FeSi-type AlPt, (111) biaxial strain, ε∥ = +1.6%, ε⊥ = 0 / HSE06 hybrid DFT / lowest optical phonon frequency at Γ (imaginary shown as negative) 85.18 1/cm
InRuSc2 (P4/mmm, #123), under an applied pressure of 4.5 GPa / DFT (PBEsol) / lowest optical phonon frequency at Γ (imaginary shown as negative) 118.3 1/cm
CaV2O6 (C2/m), -1.5% biaxial strain in the (001) plane / r2SCAN meta-GGA / lowest optical phonon frequency at Γ (imaginary shown as negative) 106.8 1/cm / mean electronic dielectric constant ε∞ 3.796 / directionally averaged long-wavelength refractive index 1.948
ordered Cd0.75Zn0.25O (Pm, #6) / DFT (PBEsol) / lowest optical phonon frequency at Γ (imaginary shown as negative) 46.65 1/cm
In6AlSb7 (I-4m2) / r2SCAN meta-GGA / lowest optical phonon frequency at Γ (imaginary shown as negative) 29.61 1/cm / average κL at 300 K 10.67 W m-1 K-1 / lattice thermal conductivity perpendicular to the c axis at 300 K 12.18 W m-1 K-1 / average lattice thermal conductivity of the isotopically pure crystal at 300 K 10.73 W m-1 K-1
Cd2Zn2S3Te (R3m), -3% biaxial strain in the (0001) plane, other dimensions held / MACE-MPA-0 (machine-learned potential) / lowest optical phonon frequency at Γ (imaginary shown as negative) 19.08 1/cm
Ta3NbVN5 (P3m1) / DFT (PBEsol) / lowest optical phonon frequency at Γ (imaginary shown as negative) 89.05 1/cm
InAl3P3As (P3m1), on the lattice of InGa3P3As / DFT (PBEsol) / lowest optical phonon frequency at Γ (imaginary shown as negative) 52.94 1/cm
Al2TiSr3O9 (P-3m1, #164), -1% (0001) biaxial strain / MACE-MPA-0 (machine-learned potential) / lowest optical phonon frequency at Γ (imaginary shown as negative) 108.0 1/cm
BaRh2As (R-3m) / r2SCAN meta-GGA / lowest optical phonon frequency at Γ (imaginary shown as negative) 54.01 1/cm / ab-plane electron-phonon resistivity at 300 K 28.00 uOhm cm / phonon-induced electrical resistivity in the c direction at 300 K 129.5 uOhm cm / EPC constant λ 0.407 / electronic mean free path ℓ at 300 K 5.617 nm
Zr2O (P-3m1) / DFT-LDA / lowest optical phonon frequency at Γ (imaginary shown as negative) 110.1 1/cm
YInSc4N6 (C2/m, #12) / r2SCAN meta-GGA / lowest optical phonon frequency at Γ (imaginary shown as negative) 135.0 1/cm / average κL at 300 K 10.16 W m-1 K-1 / average lattice thermal conductivity of the isotopically pure crystal at 300 K 10.16 W m-1 K-1
VS2 (R3m, #160), ε_[1-100] = -3.6%, uniaxial / r²SCAN+D3(BJ) / lowest optical phonon frequency at Γ (imaginary shown as negative) 218.0 1/cm
Zr2AuZn (I4/mmm) / PET-OMat-S (machine-learned potential) / lowest optical phonon frequency at Γ (imaginary shown as negative) 87.98 1/cm
PbNi5 (R32, #155) / DFT (PBEsol) / lowest optical phonon frequency at Γ (imaginary shown as negative) 87.66 1/cm
Sn3MgO4 (Amm2, #38) / r²SCAN+rVV10 / lowest optical phonon frequency at Γ (imaginary shown as negative) 84.80 1/cm
Au2NiSc3 (P4/mmm, #123) / PET-OMat-S (machine-learned potential) / lowest optical phonon frequency at Γ (imaginary shown as negative) 52.19 1/cm
D022 Al3V (I4/mmm, #139), ε_[100] = -1.6%, uniaxial / DFT (PBEsol) / lowest optical phonon frequency at Γ (imaginary shown as negative) 222.4 1/cm
NaGaGeO4 (I-4) / r2SCAN meta-GGA / lowest optical phonon frequency at Γ (imaginary shown as negative) 128.7 1/cm / mean electronic dielectric constant ε∞ 2.748 / directionally averaged long-wavelength refractive index 1.658 / linear birefringence (e-ray index minus o-ray index) 0.013
Ge2SnSiP4 (I-4, #82) / PET-OMAD-S (machine-learned potential) / lowest optical phonon frequency at Γ (imaginary shown as negative) 63.81 1/cm
Pb4Se2STe (Cm, #8), ε_[001] = +2%, uniaxial / PET-MAD-S 1.6 (machine-learned potential) / lowest optical phonon frequency at Γ (imaginary shown as negative) 16.47 1/cm
GaAuNi2 (P4/mmm, #123) / HSE06 hybrid DFT / lowest optical phonon frequency at Γ (imaginary shown as negative) 93.73 1/cm
bismite (Bi2O3), (001) biaxial strain, ε∥ = +1.6%, ε⊥ = 0 / DFT (PBEsol) / lowest optical phonon frequency at Γ (imaginary shown as negative) 39.00 1/cm / mean electronic dielectric constant ε∞ 6.684 / directionally averaged long-wavelength refractive index 2.585 [experiment: unstrained Bi2O3 (monoclinic, P21/c): refractive index 2.45 (at 589 nm, only one index listed)]
In2AgAsS2 (I-4m2, #119) / PET-MAD-S 1.6+D3(BJ) (machine-learned potential) / lowest optical phonon frequency at Γ (imaginary shown as negative) 31.89 1/cm
NiCuIn4 (P4/mmm), at 1.5 GPa / PET-MAD-S 1.6 (machine-learned potential) / lowest optical phonon frequency at Γ (imaginary shown as negative) 69.83 1/cm
Fe2Pb2OS2F2 (I4/mmm, #139), under an applied pressure of 6 GPa / DFT (PBEsol) / lowest optical phonon frequency at Γ (imaginary shown as negative) 55.76 1/cm
InFeMn2 (P4/mmm, #123) / r2SCAN meta-GGA (remark: doubtful: it relaxed to a cell whose proportions differ from the given one's by over 8%) / lowest optical phonon frequency at Γ (imaginary shown as negative) 135.3 1/cm
AuLa3S6 (P-1, #2), -1.2% (001) biaxial strain / DFT (PBEsol) / lowest optical phonon frequency at Γ (imaginary shown as negative) 30.82 1/cm
Ag3Cd2BiO6 (C2/m), -3% biaxial strain in the (010) plane / r2SCAN meta-GGA / lowest optical phonon frequency at Γ (imaginary shown as negative) 33.82 1/cm
ordered Mg0.5Hg0.5Te (P-4m2, #115), +0.5% (001) biaxial strain / HSE06 hybrid DFT / lowest optical phonon frequency at Γ (imaginary shown as negative) 35.21 1/cm
Al3Ir2Ca (P4/mmm, #123) / DFT (PBEsol) / lowest optical phonon frequency at Γ (imaginary shown as negative) 79.10 1/cm
In2Pd (I4/mcm, #140) / HSE06 hybrid DFT / lowest optical phonon frequency at Γ (imaginary shown as negative) 77.50 1/cm